Calculated properties

Al4 Cu7 Zr4 (space group P-43m) by DFT (r2SCAN) -> net magnetic moment 0.00 μB per formula unit
Ag2 Hf1 O5 Pt1 (space group P21/m) by DFT (r2SCAN) -> net magnetic moment 0.00 μB/formula unit
Co2 La1 P2 (space group P4/nmm) by DFT (r2SCAN) -> magnetic moment per formula unit 0.86 μB
Ge1 O4 Si1 (space group P-421m) by DFT (r2SCAN) -> total spin moment 0.00 μB per formula unit
Au2 Ba4 O8 Th1 Y2 (space group C2/m) by DFT (r2SCAN) -> magnetic moment 0.00 μB/formula unit
Ag1 Co3 Ti8 (space group P4/mmm) by DFT-PBEsol -> total magnetic moment per formula unit 0.77 μB
ScTe4 (space group P4/mcc) by r2SCAN+rVV10 -> net magnetic moment 0.00 μB per formula unit
Ba1 H3 Li1 (space group Pm-3m) by DFT (r2SCAN) -> total spin moment 0.00 μB per formula unit
Al2 Mo1 N4 (space group I-42d) by DFT (r2SCAN) -> magnetic moment 0.00 μB per formula unit
CdInON (space group Pca21) by DFT (r2SCAN) -> magnetic moment 0.00 μB per formula unit
Cu4 Sn1 Te4 (space group C2/m) by r2SCAN+rVV10 -> magnetic moment 0.00 μB per formula unit
Co4 Si1 Y1 (space group P-6m2) by DFT (r2SCAN) -> total magnetic moment per formula unit 5.48 μB
Mg3 Se1 Te2 (space group Cc) by DFT (r2SCAN) -> total magnetic moment 0.00 μB per formula unit
NiGeF6 (space group R-3) by r2SCAN+U -> total spin moment 0.00 μB per formula unit
Al1 Ca1 Si2 (space group P-3m1) by r2SCANh -> total magnetic moment 0.00 μB per formula unit
HoNiPb (space group F-43m) by DFT (r2SCAN) (remark: 4f moments left out) -> net magnetic moment 0.00 μB per formula unit
Cr1 Fe2 Ni2 Pd1 (space group Imm2) by AM05 (remark: not the ground state) -> total magnetic moment 10.2 μB per formula unit
Ba4 S10 Zr3 (space group I4/mmm) by r2SCAN+rVV10 -> net moment per formula unit 0.00 μB
Ag5 Al6 (space group C2/m) by DFT (r2SCAN) -> magnetic moment 0.00 μB per formula unit
EuRhBC (space group P41) by PBE+U (remark: another spin order may be lower) -> total magnetic moment per formula unit 6.90 μB
Cu3 Fe1 (space group R-3m) by DFT (r2SCAN) -> net magnetic moment 2.8 μB/formula unit
Ag2MoO4 (space group Fddd) by DFT (r2SCAN) -> magnetic moment 0.00 μB per formula unit
Sr3MnFeO7 (space group I4mm) by DFT (r2SCAN) -> total spin moment per formula unit 6.85 μB
Ac1 Pt1 Sb1 (space group F-43m) by DFT (r2SCAN) -> net magnetic moment per f.u. 0.00 μB